DFT results

Formula, Symmetry, System, Functional, Remark, Result
rubidium tetrafluoroborate (RbBF₄), "Pnma, #62", positive charge carriers (holes), r²SCAN+SOC, "The holes are so heavy that they may hop rather than move in bands, which the calculation assumes", Seebeck coefficient at 900 K (doping 1e+18 per cm³) 962 μV/K; Seebeck coefficient at 900 K (doping 1e+19 per cm³) 764 μV/K; Seebeck coefficient at 900 K (doping 1e+20 per cm³) 566 μV/K; Seebeck coefficient at 900 K (doping 1e+21 per cm³) 366 μV/K
YLa₃S₆, "R3̄, #148", positive charge carriers (holes), HSE06+SOC, -, Seebeck coefficient at 900 K (doping 1e+18 per cm³) 770 μV/K; Seebeck coefficient at 900 K (doping 1e+19 per cm³) 571 μV/K; Seebeck coefficient at 900 K (doping 1e+20 per cm³) 374 μV/K; Seebeck coefficient at 900 K (doping 1e+21 per cm³) 184 μV/K
Cd₂MgSe₂S, "Cmc2₁, #36", positive charge carriers (holes), r²SCAN+SOC, -, Seebeck coefficient at 900 K (doping 1e+18 per cm³) 723 μV/K; Seebeck coefficient at 900 K (doping 1e+19 per cm³) 525 μV/K; Seebeck coefficient at 900 K (doping 1e+20 per cm³) 330 μV/K; Seebeck coefficient at 900 K (doping 1e+21 per cm³) 156 μV/K
GeAs₂Te₄, "R3̄m, #166", electron carriers, HSE06+SOC, -, Seebeck coefficient at 900 K (doping 1e+20 per cm³) -252 μV/K; Seebeck coefficient at 900 K (doping 1e+21 per cm³) -136 μV/K
tungsten difluoride dioxide (WO₂F₂), "Cmcm, #63", positive charge carriers (holes), HSE06+SOC, -, Seebeck coefficient at 900 K (doping 1e+18 per cm³) 751 μV/K; Seebeck coefficient at 900 K (doping 1e+19 per cm³) 552 μV/K; Seebeck coefficient at 900 K (doping 1e+20 per cm³) 354 μV/K; Seebeck coefficient at 900 K (doping 1e+21 per cm³) 158 μV/K
MgC2S2O6F6, R-3, holes, HSE06+SOC, "The holes are so heavy that they may hop rather than move in bands, which the calculation assumes", Seebeck coefficient at 900 K (doping 1e+18 per cm³) 891 μV/K; Seebeck coefficient at 900 K (doping 1e+19 per cm³) 692 μV/K; Seebeck coefficient at 900 K (doping 1e+20 per cm³) 494 μV/K; Seebeck coefficient at 900 K (doping 1e+21 per cm³) 293 μV/K
cobalt phosphosulfide (CoPS), "Pbca, #61", positive charge carriers (holes), HSE06+SOC, -, Seebeck coefficient at 900 K (doping 1e+18 per cm³) 665 μV/K; Seebeck coefficient at 900 K (doping 1e+19 per cm³) 467 μV/K; Seebeck coefficient at 900 K (doping 1e+20 per cm³) 273 μV/K; Seebeck coefficient at 900 K (doping 1e+21 per cm³) 118 μV/K
Cu₃K₃As₂, "R3̄m, #166", electron carriers, HSE06+SOC, -, Seebeck coefficient at 900 K (doping 1e+18 per cm³) -672 μV/K; Seebeck coefficient at 900 K (doping 1e+19 per cm³) -474 μV/K; Seebeck coefficient at 900 K (doping 1e+20 per cm³) -280 μV/K; Seebeck coefficient at 900 K (doping 1e+21 per cm³) -115 μV/K
NbLi₂O₃, "C2/m, #12", positive charge carriers (holes), r²SCAN+SOC, "The undoped crystal's own electrons and holes change the coefficient by 10 μV/K or more up to 10¹⁸ per cm³ at 600 K and up to 10¹⁹ at 900 K, and the second set's often at heavier doping and lower temperature too. Those values hang on the gap, and on giving electrons and holes the same relaxation time. r2SCAN usually makes a gap too narrow. HSE06 gives these bands a gap of 1.64 eV", Seebeck coefficient at 900 K (doping 1e+18 per cm³) 27 μV/K; Seebeck coefficient at 900 K (doping 1e+19 per cm³) 318 μV/K; Seebeck coefficient at 900 K (doping 1e+20 per cm³) 380 μV/K; Seebeck coefficient at 900 K (doping 1e+21 per cm³) 194 μV/K
Cu₂Sr₄O₇, "P2₁/c, #14", positive charge carriers (holes), r²SCAN+SOC, "The undoped crystal's own electrons and holes change the coefficient by 10 μV/K or more up to 10¹⁹ per cm³ at 900 K, and the second set's often at heavier doping and lower temperature too. Those values hang on the gap, and on giving electrons and holes the same relaxation time. r2SCAN usually makes a gap too narrow", Seebeck coefficient at 900 K (doping 1e+19 per cm³) 545 μV/K; Seebeck coefficient at 900 K (doping 1e+20 per cm³) 405 μV/K; Seebeck coefficient at 900 K (doping 1e+21 per cm³) 215 μV/K
cobalt phosphoselenide (CoPSe), "Pbca, #61", electron carriers, HSE06+SOC, -, Seebeck coefficient at 900 K (doping 1e+18 per cm³) -738 μV/K; Seebeck coefficient at 900 K (doping 1e+19 per cm³) -542 μV/K; Seebeck coefficient at 900 K (doping 1e+20 per cm³) -350 μV/K; Seebeck coefficient at 900 K (doping 1e+21 per cm³) -191 μV/K
Cd2(SO4)(OH)2, C2/c, holes, r²SCAN+SOC, -, Seebeck coefficient at 900 K (doping 1e+18 per cm³) 780 μV/K; Seebeck coefficient at 900 K (doping 1e+19 per cm³) 582 μV/K; Seebeck coefficient at 900 K (doping 1e+20 per cm³) 385 μV/K; Seebeck coefficient at 900 K (doping 1e+21 per cm³) 194 μV/K
Cu₂BaGeSeS₃, "P1, #1", electron carriers, r²SCAN+SOC, "The undoped crystal's own electrons and holes change the coefficient by 10 μV/K or more up to 10¹⁸ per cm³ at 900 K, and the second set's often at heavier doping and lower temperature too. Those values hang on the gap, and on giving electrons and holes the same relaxation time. r2SCAN usually makes a gap too narrow. HSE06 gives these bands a gap of 1.60 eV", Seebeck coefficient at 900 K (doping 1e+18 per cm³) -445 μV/K; Seebeck coefficient at 900 K (doping 1e+19 per cm³) -343 μV/K; Seebeck coefficient at 900 K (doping 1e+20 per cm³) -163 μV/K; Seebeck coefficient at 900 K (doping 1e+21 per cm³) -67 μV/K
AuP, "Imma, #74", positive charge carriers (holes), HSE06+SOC, -, Seebeck coefficient at 900 K (doping 1e+18 per cm³) 732 μV/K; Seebeck coefficient at 900 K (doping 1e+19 per cm³) 560 μV/K; Seebeck coefficient at 900 K (doping 1e+20 per cm³) 362 μV/K; Seebeck coefficient at 900 K (doping 1e+21 per cm³) 166 μV/K
CaSr₃F₈, "I4/mmm, #139", electron carriers, HSE06+SOC, -, Seebeck coefficient at 900 K (doping 1e+18 per cm³) -556 μV/K; Seebeck coefficient at 900 K (doping 1e+19 per cm³) -359 μV/K; Seebeck coefficient at 900 K (doping 1e+20 per cm³) -173 μV/K
K2BaMo2O8, R-3m, holes, HSE06+SOC, "The holes are so heavy that they may hop rather than move in bands, which the calculation assumes", Seebeck coefficient at 900 K (doping 1e+18 per cm³) 864 μV/K; Seebeck coefficient at 900 K (doping 1e+19 per cm³) 665 μV/K; Seebeck coefficient at 900 K (doping 1e+20 per cm³) 467 μV/K; Seebeck coefficient at 900 K (doping 1e+21 per cm³) 272 μV/K
Be₃ZnTe₄, "P4̄3m, #215", electron carriers, HSE06+SOC, -, Seebeck coefficient at 900 K (doping 1e+18 per cm³) -681 μV/K; Seebeck coefficient at 900 K (doping 1e+19 per cm³) -483 μV/K; Seebeck coefficient at 900 K (doping 1e+20 per cm³) -288 μV/K; Seebeck coefficient at 900 K (doping 1e+21 per cm³) -119 μV/K
SnSr₂S₃, "Immm, #71", electron carriers, r²SCAN+SOC, -, Seebeck coefficient at 900 K (doping 1e+18 per cm³) -671 μV/K; Seebeck coefficient at 900 K (doping 1e+19 per cm³) -472 μV/K; Seebeck coefficient at 900 K (doping 1e+20 per cm³) -277 μV/K; Seebeck coefficient at 900 K (doping 1e+21 per cm³) -93 μV/K
PbMgF6, R-3, electrons, HSE06+SOC, -, Seebeck coefficient at 900 K (doping 1e+18 per cm³) -614 μV/K; Seebeck coefficient at 900 K (doping 1e+19 per cm³) -416 μV/K; Seebeck coefficient at 900 K (doping 1e+20 per cm³) -225 μV/K; Seebeck coefficient at 900 K (doping 1e+21 per cm³) -76 μV/K
AsSeI, "P2₁/c, #14", positive charge carriers (holes), HSE06+SOC, -, Seebeck coefficient at 900 K (doping 1e+18 per cm³) 754 μV/K; Seebeck coefficient at 900 K (doping 1e+19 per cm³) 556 μV/K; Seebeck coefficient at 900 K (doping 1e+20 per cm³) 357 μV/K; Seebeck coefficient at 900 K (doping 1e+21 per cm³) 160 μV/K
SrPS₄, "P1̄, #2", electron carriers, r²SCAN+SOC, -, Seebeck coefficient at 900 K (doping 1e+18 per cm³) -759 μV/K; Seebeck coefficient at 900 K (doping 1e+19 per cm³) -560 μV/K; Seebeck coefficient at 900 K (doping 1e+20 per cm³) -362 μV/K; Seebeck coefficient at 900 K (doping 1e+21 per cm³) -157 μV/K
ilmenite-type lithium metaarsenate, -, positive charge carriers (holes), HSE06+SOC, -, Seebeck coefficient at 900 K (doping 1e+18 per cm³) 912 μV/K; Seebeck coefficient at 900 K (doping 1e+19 per cm³) 714 μV/K; Seebeck coefficient at 900 K (doping 1e+20 per cm³) 516 μV/K; Seebeck coefficient at 900 K (doping 1e+21 per cm³) 317 μV/K
La2HfO5, C2/c, holes, HSE06+SOC, -, Seebeck coefficient at 900 K (doping 1e+18 per cm³) 825 μV/K; Seebeck coefficient at 900 K (doping 1e+19 per cm³) 627 μV/K; Seebeck coefficient at 900 K (doping 1e+20 per cm³) 428 μV/K; Seebeck coefficient at 900 K (doping 1e+21 per cm³) 230 μV/K
Cu₆La₄CaS₁₀, "P1̄, #2", positive charge carriers (holes), HSE06+SOC, -, Seebeck coefficient at 900 K (doping 1e+18 per cm³) 667 μV/K; Seebeck coefficient at 900 K (doping 1e+19 per cm³) 469 μV/K; Seebeck coefficient at 900 K (doping 1e+20 per cm³) 277 μV/K; Seebeck coefficient at 900 K (doping 1e+21 per cm³) 112 μV/K
ScBiAg₂Se₄, "P2/m, #10", positive charge carriers (holes), HSE06+SOC, -, Seebeck coefficient at 900 K (doping 1e+18 per cm³) 406 μV/K; Seebeck coefficient at 900 K (doping 1e+19 per cm³) 368 μV/K; Seebeck coefficient at 900 K (doping 1e+20 per cm³) 215 μV/K; Seebeck coefficient at 900 K (doping 1e+21 per cm³) 96 μV/K
Sn₂Pt₂NbY, "Pmn2₁, #31", electron carriers, HSE06+SOC, -, Seebeck coefficient at 900 K (doping 1e+18 per cm³) -422 μV/K; Seebeck coefficient at 900 K (doping 1e+19 per cm³) -498 μV/K; Seebeck coefficient at 900 K (doping 1e+20 per cm³) -310 μV/K; Seebeck coefficient at 900 K (doping 1e+21 per cm³) -143 μV/K
Y₂SrSi₃O₁₀, "P1̄, #2", positive charge carriers (holes), r²SCAN+SOC, "The holes are so heavy that they may hop rather than move in bands, which the calculation assumes", Seebeck coefficient at 900 K (doping 1e+18 per cm³) 821 μV/K; Seebeck coefficient at 900 K (doping 1e+19 per cm³) 623 μV/K; Seebeck coefficient at 900 K (doping 1e+20 per cm³) 424 μV/K; Seebeck coefficient at 900 K (doping 1e+21 per cm³) 228 μV/K
RhGaMgO₄, "Imma, #74", positive charge carriers (holes), HSE06+SOC, -, Seebeck coefficient at 900 K (doping 1e+18 per cm³) 721 μV/K; Seebeck coefficient at 900 K (doping 1e+19 per cm³) 523 μV/K; Seebeck coefficient at 900 K (doping 1e+20 per cm³) 327 μV/K; Seebeck coefficient at 900 K (doping 1e+21 per cm³) 150 μV/K
PbPo, Fm-3m, electrons, r²SCAN+SOC, "The undoped crystal's own electrons and holes change the coefficient by 10 μV/K or more up to 10²⁰ per cm³ at 300 K, up to 10²⁰ at 600 K and up to 10²⁰ at 900 K, and the second set's often at heavier doping and lower temperature too. Those values, of which some even have their sign reversed, hang on the overlap, and on giving electrons and holes the same relaxation time. r2SCAN can close a real gap. HSE06 gives these bands no gap", Seebeck coefficient at 900 K (doping 1e+18 per cm³) 35 μV/K; Seebeck coefficient at 900 K (doping 1e+19 per cm³) 29 μV/K; Seebeck coefficient at 900 K (doping 1e+20 per cm³) -27 μV/K; Seebeck coefficient at 900 K (doping 1e+21 per cm³) -79 μV/K
calcium amide (Ca(NH₂)₂), "P2₁/c, #14", positive charge carriers (holes), HSE06+SOC, -, Seebeck coefficient at 900 K (doping 1e+18 per cm³) 818 μV/K; Seebeck coefficient at 900 K (doping 1e+19 per cm³) 620 μV/K; Seebeck coefficient at 900 K (doping 1e+20 per cm³) 422 μV/K; Seebeck coefficient at 900 K (doping 1e+21 per cm³) 225 μV/K
cubic pyrochlore silver antimonate, -, positive charge carriers (holes), HSE06+SOC, "The holes are so heavy that they may hop rather than move in bands, which the calculation assumes", Seebeck coefficient at 900 K (doping 1e+18 per cm³) 915 μV/K; Seebeck coefficient at 900 K (doping 1e+19 per cm³) 717 μV/K; Seebeck coefficient at 900 K (doping 1e+20 per cm³) 518 μV/K; Seebeck coefficient at 900 K (doping 1e+21 per cm³) 321 μV/K
SrAl2Si2, P-3m1, holes, r²SCAN+SOC, "The undoped crystal's own electrons and holes change the coefficient by 10 μV/K or more up to 10²⁰ per cm³ at 300 K, up to 10²⁰ at 600 K and up to 10²¹ at 900 K, and the second set's often at heavier doping and lower temperature too. Those values, of which some even have their sign reversed, hang on the overlap, and on giving electrons and holes the same relaxation time. r2SCAN can close a real gap. HSE06 gives these bands no gap", Seebeck coefficient at 900 K (doping 1e+18 per cm³) -57 μV/K; Seebeck coefficient at 900 K (doping 1e+19 per cm³) -56 μV/K; Seebeck coefficient at 900 K (doping 1e+20 per cm³) -41 μV/K; Seebeck coefficient at 900 K (doping 1e+21 per cm³) 71 μV/K